DFT results

Within r2SCAN+U, ScHfWO₆ (P4₂nm, #102) is found to have an electron effective mass in the ab plane of 4.3 mₑ and an electron effective mass me* along the c direction of 1.8 mₑ. Within DFT-PBEsol, GaAl₂N₃ (P6₃mc, #186) is found to have a lowest Γ-point phonon frequency excluding acoustic modes (imaginary reported as negative) of 87.90 cm^-1, an orientation-averaged phonon thermal conductivity at 300 K of 148.2 W/m·K, a κph(300 K) perpendicular to the c axis of 178.2 W/m·K, a κL,c(300 K) of 88.23 W/m·K and a mean κ_lat of the monoisotopic crystal at T = 300 K of 155.0 W/m·K. Within DFT (r2SCAN), Zr3Ni6Si5 (Pmmn) is found to have an average Bader charge of Zr of 1.68 e, an average Bader charge of Ni of -0.60 e and an average Bader charge of Si of -0.28 e. Mg₂FeF₆ (P4₂/mnm, #136) was studied in r2SCAN+U, where its rms displacement of Mg along c at 298 K equals 0.074 Å, its u_rms of Mg perpendicular to c at 298 K equals 0.081 Å, its rms displacement of Fe along c at 298 K equals 0.072 Å, its u_rms of Fe perpendicular to c at 298 K equals 0.081 Å, its rms displacement of F along c at 298 K equals 0.088 Å and its u_rms of F perpendicular to c at 298 K equals 0.103 Å. TaAu (Cmcm) (on the lattice of TaPt) was studied in HSE12s, where its lowest Γ-point phonon frequency excluding acoustic modes (imaginary reported as negative) equals 60.26 cm^-1. vysotskite (PdS) (P42/m) (temperature: 600, bands: hse06, carriers: electrons, doping: 19) was studied in phonons at Γ and the response to a field (r2SCAN+rVV10), where its total (electronic + ionic) dielectric constant passed to AMSET equals 20.7 and its ħω_po equals 17 meV. Fm-3m Cu(110) on F-43m CdS(110) was studied in r2SCAN+rVV10 (remark: this method failed a lab check: work of separation), where its work of separation equals 1.42 J m⁻². monoclinic Ni₃Sn₄(100) on cubic Ir(100) was studied in r2SCAN+rVV10, where its work of separation equals 3.83 J m⁻², its smallest cross-interface atomic separation equals 2.59 Å and its contact potential difference equals -1.35 eV. Within DFT (r2SCAN), Ca₂Pd₂Sb (C2/c, #15) is found to have an elastic stiffness C11 of 109 GPa, an elastic stiffness C12 of 54.3 GPa, an elastic stiffness C13 of 52.5 GPa, an elastic stiffness C22 of 94.6 GPa, an elastic stiffness C23 of 58.9 GPa and an elastic stiffness C33 of 96.9 GPa. LuIn2AuO6 (P-1) was studied in hybrid DFT (HSE06), where its lowest Γ-point phonon frequency excluding acoustic modes (imaginary reported as negative) equals 46.71 cm^-1. Within DFT (r2SCAN), V₂FeNi₆ (C2/m, #12) is found to have a density of electronic states at εF of 0.80 per eV per atom. Sc₂Ir₃Si₄ (Cmce, #64) was studied in DFT (r2SCAN), where its absorptive part of the interband relative permittivity at 0.5 eV equals 43, its absorptive part of the interband relative permittivity at 0.75 eV equals 37, its absorptive part of the interband relative permittivity at 1 eV equals 33, its absorptive part of the interband relative permittivity at 1.25 eV equals 27, its absorptive part of the interband relative permittivity at 1.5 eV equals 21 and its absorptive part of the interband relative permittivity at 2 eV equals 14.